Within DFT (r2SCAN), PdRh2Fe (space group R-3m, No. 166) is found to have an unscreened Drude plasma frequency ħω_p of 6.32 eV, a lowest principal unscreened plasma frequency of 4.58 eV, a lowest-energy plasmon of 8.55 eV, a −ε_1/ε_2 at 633 nm of 0.72, a solar absorptivity of the opaque material of 25 % and a T_lum (film thickness 10 nm) of 16 %.

Within DFT (r2SCAN), CoZrSc2 (space group P4/mmm, No. 123) is found to have an unscreened Drude plasma frequency ħω_p of 2.88 eV, a lowest principal unscreened plasma frequency of 1.83 eV, a lowest-energy plasmon of 8.50 eV, a solar absorptivity of the opaque material of 45 %, a T_lum (film thickness 10 nm) of 22 % and a hyperbolic window width of 0.00 eV.

Ru4ZrSc5 (space group P4/mmm, No. 123) was studied in DFT (r2SCAN), where its unscreened Drude plasma frequency ħω_p equals 4.94 eV, its lowest principal unscreened plasma frequency equals 3.49 eV, its lowest-energy plasmon equals 11.91 eV, its solar absorptivity of the opaque material equals 42 %, its T_lum (film thickness 10 nm) equals 30 % and its hyperbolic window width equals 0.00 eV.

AlZrRu2 (space group P4/mmm, No. 123) was studied in DFT (r2SCAN), where its unscreened Drude plasma frequency ħω_p equals 5.31 eV, its lowest principal unscreened plasma frequency equals 4.81 eV, its lowest-energy plasmon equals 15.81 eV, its solar absorptivity of the opaque material equals 49 %, its T_lum (film thickness 10 nm) equals 27 % and its hyperbolic window width equals 0.00 eV.

WMoSi4 (space group P4/mmm) was studied in DFT (r2SCAN), where its unscreened Drude plasma frequency ħω_p equals 2.49 eV, its lowest principal unscreened plasma frequency equals 2.34 eV, its solar absorptivity of the opaque material equals 56 %, its T_lum (film thickness 10 nm) equals 26 %, its hyperbolic window width equals 0.00 eV and its mean imaginary part of the interband dielectric function from 800 to 2500 nm equals 3.4.

RhRu4Zr5 (space group P4/mmm, No. 123) was studied in DFT (r2SCAN), where its unscreened Drude plasma frequency ħω_p equals 4.09 eV, its lowest principal unscreened plasma frequency equals 3.86 eV, its lowest-energy plasmon equals 11.64 eV, its solar absorptivity of the opaque material equals 44 %, its T_lum (film thickness 10 nm) equals 26 % and its hyperbolic window width equals 0.00 eV.

Ru4HoB4 (space group I41/acd, No. 142) was studied in DFT (r2SCAN), where its unscreened Drude plasma frequency ħω_p equals 2.19 eV, its lowest principal unscreened plasma frequency equals 1.82 eV, its lowest-energy plasmon equals 22.99 eV, its solar absorptivity of the opaque material equals 44 %, its T_lum (film thickness 10 nm) equals 17 % and its hyperbolic window width equals 0.00 eV.

Bi2ScCa (space group R-3m, No. 166) was studied in r²SCAN+rVV10, where its unscreened Drude plasma frequency ħω_p equals 3.39 eV, its lowest principal unscreened plasma frequency equals 2.61 eV, its lowest-energy plasmon equals 14.17 eV, its solar absorptivity of the opaque material equals 58 %, its T_lum (film thickness 10 nm) equals 46 % and its hyperbolic window width equals 0.00 eV.

PdRh2CaB (space group P4/mmm, No. 123) was studied in DFT (r2SCAN), where its unscreened Drude plasma frequency ħω_p equals 3.78 eV, its lowest principal unscreened plasma frequency equals 3.61 eV, its lowest-energy plasmon equals 13.53 eV, its solar absorptivity of the opaque material equals 44 %, its T_lum (film thickness 10 nm) equals 19 % and its hyperbolic window width equals 0.00 eV.

Within DFT (r2SCAN), BaScGa2 (space group P4/mmm) is found to have an unscreened Drude plasma frequency ħω_p of 4.51 eV, a lowest principal unscreened plasma frequency of 3.10 eV, a lowest-energy plasmon of 11.53 eV, a −ε_1/ε_2 at 633 nm of 0.12, a solar absorptivity of the opaque material of 44 % and a T_lum (film thickness 10 nm) of 25 %.

GaCu6Ge (space group Pmm2, No. 25) was studied in DFT (r2SCAN), where its unscreened Drude plasma frequency ħω_p equals 7.39 eV, its lowest principal unscreened plasma frequency equals 6.81 eV, its lowest-energy plasmon equals 15.32 eV, its −ε_1/ε_2 at 633 nm equals 1.1, its solar absorptivity of the opaque material equals 26 % and its T_lum (film thickness 10 nm) equals 41 %.

ZrTiAl (space group P63/mmc) was studied in DFT (r2SCAN), where its unscreened Drude plasma frequency ħω_p equals 3.72 eV, its lowest principal unscreened plasma frequency equals 3.24 eV, its lowest-energy plasmon equals 16.16 eV, its solar absorptivity of the opaque material equals 45 %, its T_lum (film thickness 10 nm) equals 22 % and its hyperbolic window width equals 0.00 eV.

Within DFT (r2SCAN), Cr5B2P (space group I4/mcm, No. 140) is found to have an unscreened Drude plasma frequency ħω_p of 2.86 eV, a lowest principal unscreened plasma frequency of 2.73 eV, a solar absorptivity of the opaque material of 42 %, a T_lum (film thickness 10 nm) of 19 % and a mean imaginary part of the interband dielectric function from 800 to 2500 nm of 45.

Within DFT (r2SCAN), Ga2Ca4Ge5 (space group P2/m, No. 10) is found to have an unscreened Drude plasma frequency ħω_p of 3.47 eV, a lowest principal unscreened plasma frequency of 3.19 eV, a lowest-energy plasmon of 13.43 eV, a solar absorptivity of the opaque material of 49 %, a T_lum (film thickness 10 nm) of 24 % and a hyperbolic window width of 0.00 eV.

Within DFT (r2SCAN), Al4Au6La (space group P-6m2, No. 187) is found to have an unscreened Drude plasma frequency ħω_p of 5.05 eV, a lowest principal unscreened plasma frequency of 4.70 eV, a lowest-energy plasmon of 11.88 eV, a −ε_1/ε_2 at 633 nm of 0.46, a solar absorptivity of the opaque material of 34 % and a T_lum (film thickness 10 nm) of 24 %.

Sn3Pt2 (space group P63/mmc, No. 194) was studied in DFT (r2SCAN), where its unscreened Drude plasma frequency ħω_p equals 5.66 eV, its lowest principal unscreened plasma frequency equals 4.09 eV, its lowest-energy plasmon equals 14.89 eV, its −ε_1/ε_2 at 633 nm equals 0.10, its solar absorptivity of the opaque material equals 37 % and its T_lum (film thickness 10 nm) equals 19 %.